| Crystal | Space group | Functional | Remark | Result |
|---|---|---|---|---|
| ScW2Mo | P3m1 | DFT-r2SCAN | - | magnetic moment per formula unit 0.00 μB |
| Mn₈VSi₁₅O₄₀ | P1̄ | r2SCAN+U | the magnetic order is undecided | magnetic moment 21.00 μB per formula unit |
| YCu₁₆In₈B₇Se₃₂ | P4̄ | r2SCANh | - | magnetic moment 0.00 μB per formula unit |
| MoRe₂B₄C | P3m1 | DFT-r2SCAN | - | net moment per formula unit 0.00 μB |
| Zr2Rh5Ga | Pbam | DFT-r2SCAN | - | net magnetic moment 0.00 μB per formula unit |
| Ag₂VF₅ | C2/c | PBE+U | - | net magnetic moment 0.00 μB per formula unit |
| Mg₂V₂Rh₅Al | R3̄m | DFT-r2SCAN | the magnetic order is undecided | total spin moment 0.00 μB/formula unit |
| Ba2Mo3O8 | C2/m | DFT-HSE06 | another spin order may be lower | net magnetic moment 6.00 μB/formula unit |
| HgMn₅O₈ | F4̄3m | DFT-r2SCAN | another spin order may be lower | net magnetic moment 21.0 μB per formula unit |
| NaNb₂WO₈ | P1̄ | r2SCAN+U | - | net moment 0.00 μB/formula unit |
| KGdC₂O₆ | C2/c | PBE+U | other calculations of this phase find no net moment | total magnetic moment per formula unit 7.0 μB |
| CoPt₆Ni | P4/mmm | DFT (LDA) | - | magnetic moment per formula unit 3.66 μB |
| BiCo₆InN₂ | P4/mmm | RPBE | another spin order may be lower | total magnetic moment per formula unit 5.55 μB |
| CuGeAsS | I2₁2₁2₁ | DFT-r2SCAN | - | total magnetic moment per formula unit 0.00 μB |
| Sr₂H₂S₃ | P3̄m1 | HSE06+D3 | - | total spin moment 0.00 μB/formula unit |
| YFe₂Co | R3̄m | DFT-r2SCAN | - | total magnetic moment 5.94 μB/formula unit |
| Zr6Ga2O | Fm-3m | DFT-r2SCAN | - | magnetic moment 0.00 μB per formula unit |
| RuSF2 | C2/m | r2SCAN+rVV10 | - | net moment per formula unit 0.00 μB |
| Sr₂₃CdSi₈O₄₀ | P4 | DFT-r2SCAN | - | magnetic moment 0.00 μB per formula unit |
| K₂CaOsO₆ | Fm3̄m | DFT-r2SCAN | - | total magnetic moment 0.00 μB per formula unit |
| SrZn₁₅SeS₁₅ | Pmc2₁ | r2SCANh | - | net moment 0.00 μB/formula unit |
| LaTi2GaC | P4/mmm | DFT-PBEsol | - | total spin moment per formula unit 0.39 μB |
| BiSc(BO3)2 | R-3 | r2SCAN+rVV10 | - | magnetic moment 0.00 μB per formula unit |
| Cs₂ZnSi₄ | Fddd | DFT-r2SCAN | - | total spin moment 0.00 μB/formula unit |
| NaCuMnSe₂ | P6₃mc | DFT-r2SCAN | - | total magnetic moment 0.00 μB per formula unit |
| MgCdCl₄ | P2/m | HSE06+D3 | - | total magnetic moment 0.00 μB/formula unit |
| CaCu₃Ge₄O₁₂ | Im3̄ | DFT-r2SCAN | - | net magnetic moment 3.0 μB/formula unit |
| S12A7 | I4̄ | DFT-HSE06 | - | net magnetic moment 0.00 μB/formula unit |
| ErNbN₂ | P6₃/mmc | r2SCAN+rVV10 | 4f moments left out | net moment 0.00 μB/formula unit |
| CaFe2ZrO6 | R3 | DFT-PBE | - | magnetic moment 0.00 μB/formula unit |
| RhSeSO₈ | Cm | vdW-DF | another spin order may be lower | net magnetic moment 0.96 μB per formula unit |
| Rb₃TlMn₂Br₉ | P3̄m1 | r2SCAN+U+rVV10 | - | net magnetic moment 0.00 μB per formula unit |